Calculated properties

Pd5 Pt1 Sc4 [C2/m]
functional: DFT-r2SCAN
distance to the convex hull: 42 meV/atom
cohesive energy (E_coh): 5.19 eV/atom
density of states at the Fermi energy: 0.51 per eV per atom
bare Sommerfeld coefficient: 11.9 mJ/(mol K²)
ρ: 8.87 g/cm^3
formation enthalpy with spin-orbit coupling: -0.948 eV/atom

amorphous Ge50Te21Se29 (at.%)
functional: r²SCAN+rVV10
remark: a learned potential made the glass
phonon contribution to the entropy at 300 K: 5.09 k_B per atom
zero-point vibrational energy: 24.1 meV/atom

Ag1 Si3 Sr2 Zn4 [P-4m2]
functional: DFT-r2SCAN
distance to the convex hull: 48 meV/atom
cohesive energy (E_coh): 2.95 eV/atom
density of states at the Fermi energy: 0.30 per eV per atom
bare Sommerfeld coefficient: 7.1 mJ/(mol K²)
ρ: 5.38 g/cm^3

Bi3 O7 Pt1 [C2221]
functional: DFT-r2SCAN
distance to the convex hull: 50 meV/atom
cohesive energy (E_coh): 4.00 eV/atom
density of states at the Fermi energy: 0.30 per eV per atom
bare Sommerfeld coefficient: 7.8 mJ/(mol K²)
ρ: 9.97 g/cm^3
formation enthalpy with spin-orbit coupling: -0.929 eV/atom

Au1 La1 Sn1 [P63mc]
functional: DFT-r2SCAN
distance to the convex hull: 0.0 meV/atom
cohesive energy (E_coh): 4.49 eV/atom
density of states at the Fermi energy: 0.11 per eV per atom
bare Sommerfeld coefficient: 0.78 mJ/(mol K²)
ρ: 9.53 g/cm^3
formation enthalpy with spin-orbit coupling: -0.972 eV/atom

Ta6NiRh [Pm-3]
functional: DFT-r2SCAN
distance to the convex hull: 59 meV/atom
cohesive energy (E_coh): 7.45 eV/atom
density of states at the Fermi energy: 0.60 per eV per atom
bare Sommerfeld coefficient: 11.28 mJ/(mol K²)
ρ: 15.6 g/cm^3
formation enthalpy with spin-orbit coupling: -0.218 eV/atom

Fe1 Pt1 Se4 [P21/c], using the FeNiSe4 cell parameters
functional: PBEsol+DMFT
Sommerfeld coefficient γ: 12.882 mJ/(mol K²)

Nb1 Zn2 Zr3 [Cmmm]
functional: DFT-r2SCAN
distance to the convex hull: 58 meV/atom
cohesive energy (E_coh): 4.56 eV/atom
density of states at the Fermi energy: 0.99 per eV per atom
bare Sommerfeld coefficient: 13.98 mJ/(mol K²)
ρ: 7.20 g/cm^3

Ag1 Ir2 Mg2 Zn5 [P4/mbm]
functional: DFT-r2SCAN
distance to the convex hull: 90 meV/atom
cohesive energy (E_coh): 3.02 eV/atom
density of states at the Fermi energy: 0.22 per eV per atom
bare Sommerfeld coefficient: 5.1 mJ/(mol K²)
ρ: 8.96 g/cm^3
formation enthalpy with spin-orbit coupling: -0.224 eV/atom

Nb3Mn5Co3Zn [P3m1], -1.5% uniaxial strain along [0001]
functional: PBEsol+DMFT
Sommerfeld coefficient γ: 46.94 mJ/(mol K²)

Ag1 O3 Ta1 [R-3]
functional: DFT-r2SCAN
constant-volume heat capacity at 50 K: 29.5 J/(mol K)
constant-volume heat capacity at 100 K: 52.5 J/(mol K)
constant-volume heat capacity at 200 K: 82.0 J/(mol K)
constant-volume heat capacity at 298 K: 98.5 J/(mol K)
constant-volume heat capacity at 600 K: 116.5 J/(mol K)
constant-volume heat capacity at 1000 K: 121.5 J/(mol K)

Ag3 Pd6 V1 [P21/m]
functional: DFT-r2SCAN
distance to the convex hull: 24 meV/atom
cohesive energy (E_coh): 3.93 eV/atom
density of states at the Fermi energy: 0.67 per eV per atom
bare Sommerfeld coefficient: 15.9 mJ/(mol K²)
ρ: 10.87 g/cm^3

Sr3Sn2N2 [I4/mmm]
functional: DFT-r2SCAN
distance to the convex hull: 28 meV/atom
cohesive energy (E_coh): 3.78 eV/atom
density of states at the Fermi energy: 0.32 per eV per atom
bare Sommerfeld coefficient: 5.32 mJ/(mol K²)
ρ: 5.28 g/cm^3
formation enthalpy with spin-orbit coupling: -0.708 eV/atom

VWAgPt [Pmmm]
functional: PBEsol+DMFT
Sommerfeld coefficient γ: 11.580 mJ/(mol K²)

amorphous Ge21As46Se33 (at.%)
functional: r²SCAN+rVV10
remark: a learned potential made the glass
phonon contribution to the entropy at 300 K: 4.63 k_B per atom
zero-point vibrational energy: 28.6 meV/atom

Ga1 Rh1 Sr1 (101) surface [P4/nmm], thickness t = 3.7 Å
functional: PBEsol+DMFT
Sommerfeld coefficient γ: 2.529 mJ/(mol K²)